Task: estimate the r2SCAN result for cerium hafnium titanium nitride (Ce2HfTiN5) (space group Cmc2_1).
Answer: abs(m_spin) on Ce (SOC) 0.41 Bohr magnetons

Q: What does optB86b-vdW give for HfPdCu (space group P4/nmm)?
A: The volume per atom is 16.0 Å^3/atom.

Q: What does r2SCAN give for lithium tin ruthenium oxide (LiSnRuO4) (space group Imma)?
A: The saturation magnetic polarisation Js is 0.036 T and the spin polarisation at the Fermi level is -66 %.

Q: What does r2SCAN give for ruarsite (RuAsS) (space group P21/c) (at 600 K)?
A: The a-axis κph within one 100 nm crystallite is 9.4 W/mK, the lattice thermal conductivity along the b axis within a single 100 nm grain is 8.5 W/mK and the c-axis lattice thermal conductivity of a single 100 nm grain is 9.7 W/mK.

Task: estimate the r2SCAN result for Sc2GeS4 (space group Pnma).
Answer: electron effective mass for density of states calculations 1.3 m0, effective density of states in the conduction band at 300 K 3.9e+19 per cm³, energy distance from the lowest conduction band to the next 0.00 eV, hole effective mass mh* 0.60 m0, hole DOS mass mdh 0.64 m0 and effective DOS Nv (T = 300 K) 1.3e+19 per cm³

Task: estimate the r2SCAN+U result for K2Co(SeO3)2 (space group C2/m) (remark: the magnetic order is undecided).
Answer: highest magnetic moment on any atom 2.66 Bohr magnetons, saturation magnetic polarisation Js 0.19 T and energy of the lowest non-ferromagnetic order relative to the ferromagnetic state 0.0 meV per magnetic atom

Task: estimate the r2SCAN result for intermetallic ZrNi8Zn3 (space group P3m1).
Answer: worst-axis resistivity scaling figure of merit ρ0 × λ 16.2 ×10⁻¹⁶ Ω m² and current spin polarization 23 %

Task: estimate the r2SCAN+rVV10 result for a hexagonal GaN(11-20)/cubic Si(110) stack, lattice match 3.
Answer: work of separation per unit area 2.31 J/m², shortest distance across the interface 1.76 Å and interface dipole barrier -0.659 eV

Task: estimate the r2SCAN+rVV10 shifted to the HSE06 gap result for C14H16N6NiO4S2 (space group P-1).
Answer: refractive index at 589 nm in a direction 20° from the b axis 1.70, principal index of refraction at λ = 589 nm with vibration direction 35° from c 1.82 and refractive index at 589 nm for light polarized at 18° to a 1.93

Task: estimate the r2SCAN result for La2Au4Ge3Bi (space group P-4m2).
Answer: worst-axis resistivity scaling figure of merit ρ0 × λ 43.6 ×10⁻¹⁶ Ω m²

Task: estimate the r2SCAN+rVV10 result for a hexagonal Ti(10-11)/orthorhombic V2MoO8(010) stack.
Answer: shortest distance across the interface 1.92 Å and interface dipole barrier -2.32 eV

Task: estimate the r2SCAN+U result for zinc vanadium oxide (Zn3VO5) (space group Pca2_1) (remark: the magnetic order is undecided).
Answer: highest magnetic moment on any atom 0.82 Bohr magnetons, saturation magnetic polarisation Js 0.11 T and energy of the lowest non-ferromagnetic order relative to the ferromagnetic state 0.0 meV per magnetic atom